First-principles data

DFT (r2SCAN) gives ZnCu2SiTe2Se2 (No. 5) (at T = 300 K) a median free path (heat carriers) of 130 nm, a median speed (heat carriers) of 2.2 km/s and a median lifetime (heat carriers) of 45 ps. hybrid DFT (HSE06) predicts that a carbon antisite on the aluminum site in rhombohedral aluminum carbide (direct coordinates 0 0 0.13, Wyckoff symbol 6c) has a transition level above valence band (+1/0) of 1.92 eV and a transition level below conduction band (+1/0) of 0.24 eV. DFT (PBEsol) gives Zr4C2SSe (No. 187) a formation energy of -1.41 eV/atom. r²SCAN+U gives WCoCa2O6 (No. 12) a field gradient Vzz (Ca) of -2.70 ×10²¹ V/m², a field gradient's asymmetry (Ca) of 0.49, a quadrupole coupling size (Ca) of 2.66 MHz, a highest NQR line (Ca) of 0.556 MHz, a field gradient Vzz (Co) of 10.4 ×10²¹ V/m² and a field gradient's asymmetry (Co) of 0.07. DD-RSH-CAM predicts that tungsten substituting for niobium in tetragonal scheelite lutetium niobate (remark: further charges may be stable) has a transition level above valence band (+1/0) of 4.37 eV and a transition level below conduction band (+1/0) of 2.10 eV. DFT (r2SCAN) predicts that SrNb5O8 (P4/m) has a rms displacement along one axis at 0 K (Sr) of 0.052 Å, a rms displacement along one axis at 0 K (Nb) of 0.031 Å and a rms displacement along one axis at 0 K (O) of 0.054 Å. r²SCAN+U and HSE06 predicts that Co4B6O13 (I-43m) has a largest longitudinal e of 0.14 C/m², a largest longitudinal d of 0.7 pC/N, a largest shear d of 1.2 pC/N, a size of hydrostatic d of 0.0 pC/N, a largest longitudinal g of 10.9 mV m/N and a largest thickness coupling k2 of 0.1 %. DFT (r2SCAN) gives MnRu3Ga2 (Cmmm) a volume of 13.4 Å³/atom. DFT (r2SCAN) predicts that TiPdZnAl (F-43m) has a unscreened plasma energy of free electrons of 4.36 eV, a lowest plasmon of 14.77 eV, a sunlight absorbed by an opaque piece of 50 %, a daylight through a 10 nm film of 35 % and a mean interband ε2 from 800 to 2500 nm of 20. r²SCAN+rVV10 gives the Ga2CuNi3Zr2 (11-20) surface (No. 156) (10.2 Å thick film) a calculated band gap of 0.00 eV. DFT (r2SCAN) predicts that Y2NiZn5 (Cmcm) has a unscreened plasma energy of free electrons of 3.75 eV, a least unscreened plasma energy over polarisations of 2.65 eV, a lowest plasmon of 13.11 eV, a plasmonic quality −ε1/ε2 at 633 nm of 0.74, a sunlight absorbed by an opaque piece of 31 % and a daylight through a 10 nm film of 30 %. DFT (r2SCAN) gives In3Rh2Nb3 (No. 189) an interband ε2 (3 eV) of 18 and an interband ε2 (5 eV) of 13. r²SCAN+rVV10 predicts that Al2Mg2Se3S2 (No. 164) has an energy above hull of 1 meV/atom, a cohesive energy of 4.14 eV/atom and a density of 3.39 g/cm³. r²SCAN+D3(BJ)-ATM gives the (110) surface of Hf3ZnO (Cmcm) (9.6 Å film) a calculated band gap of 0.00 eV. r²SCAN+rVV10 gives C18H10N4O4Zn (No. 2) an electron mass (along a) of 1.8 m_e. DFT (PBEsol) gives ZnK4Sb2 (No. 166) (+1% (10-10) biaxial strain) a lowest optical phonon at the zone centre (negative if imaginary) of 26.12 cm⁻¹. r²SCAN+rVV10 predicts that PbSr2S3 (No. 71) has an energy above hull of 9 meV/atom, a cohesive energy of 4.59 eV/atom, a density of 4.92 g/cm³ and a formation energy with spin-orbit coupling of -1.840 eV/atom. r²SCAN+rVV10 with HSE06 band edges predicts that the lead fluorobromide (001)/gallium arsenide (110) heterointerface has a valence offset (film less substrate) of -2.46 eV and a conduction offset (film less substrate) of -0.505 eV. DFT (PBEsol) gives ReMn2Ga (Fm-3m) a lowest optical phonon at the zone centre (negative if imaginary) of 116.8 cm⁻¹. MACE-MPA-0 (machine-learned potential) gives the AlCr4Te8 (0 0 1) surface (No. 216) (16.6 Å thick film) a surface energy of 0.21 J/m2. r²SCAN with HSE06 band edges predicts that aluminum substituting for germanium in α-germanium nitride (direct coordinates 0.09 0.83 0.3, Wyckoff symbol 6c) has a transition level above valence band (0/-1) of 0.92 eV and a transition level below conduction band (0/-1) of 2.88 eV. DFT (r2SCAN) predicts that delafossite silver indium oxide has a specific heat at 300 K of 0.326 J/(g K). DFT (r2SCAN) gives ScFe6Ga6 (Immm) a formation energy of -0.28 eV/atom. r²SCAN+rVV10 gives Rb3KTl4Cl8 (R-3m) a rms displacement at 298 K (Rb, c) of 0.184 Å, a rms displacement at 298 K (Rb, perpendicular to c) of 0.170 Å, a rms displacement at 298 K (K, c) of 0.184 Å, a rms displacement at 298 K (K, perpendicular to c) of 0.172 Å, a rms displacement at 298 K (Tl, c) of 0.174 Å and a rms displacement at 298 K (Tl, perpendicular to c) of 0.186 Å.